Hf2Ru2AsP in P-6 by DFT-LDA -> volume of the conventional unit cell 269.5 Å³, number of atoms in the cell 18, volume per atom 14.97 Å³
Heusler Co2NbGa by r²SCAN+rVV10 -> volume of the conventional unit cell (Z = 4) 206.1 Å³
BiSbSe4 in P-1 by r²SCAN+rVV10 -> volume of the conventional unit cell (24 atoms) 663.4 Å³
trigonal CaZn2P2 (calcium zinc phosphide) in P-3m1, no. 164 by HSE06+D3 -> volume of the conventional unit cell 91.40 Å³, number of formula units Z 1
monoclinic V4O9 (vanadium oxide) in C2/c, no. 15 by r²SCAN+U -> volume of the conventional unit cell (Z = 4) 522.1 Å³
cubic intermetallic Ta8V3CrIr4 in Pm-3m, no. 221 by PET-OMat-S (machine-learned potential) -> volume of the conventional unit cell (16 atoms) 253.8 Å³
TiW2Sn in Ama2 by r2SCAN meta-GGA -> volume of the conventional unit cell (Z = 4) 268.3 Å³
Ag2TlBiCl6 in R3 by AM05 -> volume of the conventional unit cell (hexagonal axes) 841.7 Å³, number of formula units Z 3, volume per atom 28.06 Å³